First-principles data

Calculations on Sc3Rh [Pnma, orthorhombic] with r²SCAN yield a field gradient Vzz (Rh) of 9.16 ×10²¹ V/m² and a field gradient's asymmetry (Rh) of 0.74. Calculations on Mn5Pd6Ge [C2/m] with r²SCAN yield a field gradient Vzz (Ge) of -0.87 ×10²¹ V/m², a field gradient's asymmetry (Ge) of 0.43, a quadrupole coupling size (Ge) of 4.13 MHz and a highest NQR line (Ge) of 0.678 MHz. With r²SCAN, we obtain for NbB3 [C2/c, monoclinic] a field gradient Vzz (Nb) of 0.55 ×10²¹ V/m², a field gradient's asymmetry (Nb) of 0.79, a quadrupole coupling size (Nb) of 4.25 MHz and a highest NQR line (Nb) of 0.672 MHz. Calculations on CeCo2Ge2 [I4/mmm] with r²SCAN yield a field gradient Vzz (Co) of -1.29 ×10²¹ V/m², a field gradient's asymmetry (Co) of 0.00, a quadrupole coupling size (Co) of 13.1 MHz, a highest NQR line (Co) of 2.80 MHz, a field gradient Vzz (Ge) of 9.13 ×10²¹ V/m² and a field gradient's asymmetry (Ge) of 0.00. With r2SCAN+rVV10, we obtain for CH3CoNa3O7P2 [P2_1/m, monoclinic] a field gradient Vzz (Co) of 11.3 ×10²¹ V/m², a field gradient's asymmetry (Co) of 0.94, a quadrupole coupling size (Co) of 115 MHz, a highest NQR line (Co) of 22.3 MHz, a field gradient Vzz (C) of -0.39 ×10²¹ V/m² and a field gradient's asymmetry (C) of 0.56. With r²SCAN, we obtain for Na5Gd4Si4O16F [I-4] a field gradient Vzz (F) of -3.85 ×10²¹ V/m² and a field gradient's asymmetry (F) of 0.00. Calculations on Ba2Pt4InSn [P-3m1] with r²SCAN yield a field gradient Vzz (Ba) of -15.2 ×10²¹ V/m², a field gradient's asymmetry (Ba) of 0.00, a quadrupole coupling size (Ba) of 86.8 MHz, a highest NQR line (Ba) of 43.4 MHz, a field gradient Vzz (In) of 22.5 ×10²¹ V/m² and a field gradient's asymmetry (In) of 0.00. With r²SCAN, we obtain for Sc3Au5 [P-62m, hexagonal] a field gradient Vzz (Sc) of 2.32 ×10²¹ V/m², a field gradient's asymmetry (Sc) of 0.09, a quadrupole coupling size (Sc) of 12.4 MHz and a highest NQR line (Sc) of 2.65 MHz.